Simulation summary

| compound | symmetry | theory | result |
|---|---|---|---|
| Cd7Mg8Se8SnTe8 | #1 | HSEsol | conventional cell volume 970.6 Å³; number of formula units Z 1 |
| Mo4N8NbZr3 | #6 | r²SCAN | conventional cell volume 173.6 Å³; number of atoms in the cell 16 |
| C26H30N4S4 | #2 | r²SCAN+rVV10 | conventional cell volume 603.5 Å³; number of formula units Z 1; volume per atom 9.430 Å³ |
| AlO4P | #82 | r²SCAN+rVV10 | conventional cell volume (12 atoms) 177.6 Å³ |
| B2MgMnO6V | #34 | r²SCAN | conventional cell volume 214.7 Å³; number of formula units Z 2 |
| BaHfNb2O8 | #164 | r²SCAN | conventional cell volume 215.7 Å³; number of formula units Z 1; volume per atom 17.98 Å³ |
| AlCuOTe | #129 | SevenNet-l3i5 (machine-learned potential) | conventional cell volume 124.0 Å³; number of formula units Z 2 |
| InScTe2 | #12 | BEEF-vdW | conventional cell volume (8 atoms) 258.8 Å³ |
| CSn | #166 | r²SCAN+rVV10 | conventional cell volume (hexagonal axes, Z = 6) 198.0 Å³ |
| ZrTiO4 | Pmmm | GGA-PBEsol | conventional cell volume (12 atoms) 138.6 Å³ |
| CuIrW2 | #25 | GGA-PBEsol | conventional cell volume (4 atoms) 56.75 Å³ |
| TiNbRu2 | P4/mmm | AM05 | conventional cell volume (4 atoms) 58.81 Å³; volume per atom 14.70 Å³ |
| NiSi2ZnZr | #119 | LDA | conventional cell volume 138.6 Å³; number of formula units Z 2; volume per atom 13.86 Å³ |
| CaO2PbS2Zn2 | #156 | LDA+U | conventional cell volume 138.4 Å³; number of formula units Z 1; volume per atom 17.31 Å³ |
| Co6Pd | #12 | PET-OMat-S (machine-learned potential) | conventional cell volume (14 atoms) 162.1 Å³; volume per atom 11.58 Å³ |
| Al5P2AsN2 | I-4m2 | HISS | conventional cell volume 316.4 Å³; number of atoms in the cell 20 |
| cubic BAs | F-43m | GGA-PBE | conventional cell volume 112.0 Å³; number of formula units Z 4; volume per atom 13.99 Å³ |
| Th2Zn17-type Fe15Ga2Sm2 | - | GGA-PBE | conventional cell volume (hexagonal axes) 773.5 Å³; number of formula units Z 3 |
| AgAuTi4Zr6 | #139 | r²SCAN | conventional cell volume (24 atoms) 483.8 Å³ |
| F2Li3Na3Te2 | #166 | HSE06+D3 | conventional cell volume (hexagonal axes) 488.4 Å³; number of formula units Z 3 |
| C8H10Se4 | P21 | r²SCAN+D3(BJ) | conventional cell volume (44 atoms) 547.5 Å³ |
| AgInSn | #12 | GGA-PBEsol | conventional cell volume 289.0 Å³; number of atoms in the cell 12 |
| MoTaNbC3 | P-3m1 | LDA | conventional cell volume 125.7 Å³; number of formula units Z 2 |
| GaInPb2Te5 | #33 | r²SCAN+rVV10 | conventional cell volume 1259 Å³; number of formula units Z 4 |